Calculated properties

When a self-trapped electron in Ca4GeP4 (space group P42/nmc) is calculated with r2SCAN (remark: no self-trapped carrier was found), the EST is 0.00 eV.
When hole self-trapping in layered perovskite In2La2BaO7 is calculated with r2SCAN, the EST is 0.32 eV, the Et − Ev is 1.30 eV, the distortion energy E_dist is 0.98 eV and the hopping energy barrier E_hop is 0.24 eV.
When a self-trapped hole in SmBO3 (space group P-1) is calculated with r2SCAN, the EST is 1.06 eV, the Et − Ev is 2.78 eV and the distortion energy E_dist is 1.72 eV.
When hole self-trapping in BaB2Se4 (space group Cccm, no. 66) is calculated with r2SCAN+rVV10 (remark: no self-trapped carrier was found), the EST is 0.00 eV.
When a self-trapped hole in SrHfSi3O9 (space group P-6c2) is calculated with r2SCAN, the EST is 0.81 eV, the Et − Ev is 2.31 eV, the distortion energy E_dist is 1.50 eV and the hopping energy barrier E_hop is 0.24 eV.
When an electron trapped by its own lattice distortion in SrLi2GeS4 (space group I-42m, no. 121) is calculated with r2SCAN (remark: no self-trapped carrier was found), the EST is 0.00 eV.
We ran r2SCAN+rVV10 on an electron trapped by its own lattice distortion in Au2Se3O10 (space group Cmc21, no. 36) (remark: no self-trapped carrier was found) and found that its EST is 0.00 eV.
When hole self-trapping in MoWTe2Se2 (space group P-6m2, no. 187) is calculated with r2SCAN+rVV10 (remark: no self-trapped carrier was found), the EST is 0.00 eV.
When an electron trapped by its own lattice distortion in Bi2Se3O9 (space group P21/c, no. 14) is calculated with r2SCAN, the EST is 1.30 eV, the energy level below the conduction band minimum is 3.30 eV, the distortion energy E_dist is 2.00 eV and the hopping energy barrier E_hop is 0.92 eV.
We ran r2SCAN+rVV10 on hole self-trapping in CdCu2GeTe2Se2 (space group C2, no. 5) (remark: no self-trapped carrier was found) and found that its EST is 0.00 eV.
When hole self-trapping in CuAu-ordered In0.5Ga0.5P is calculated with r2SCAN (remark: no self-trapped carrier was found), the EST is 0.00 eV.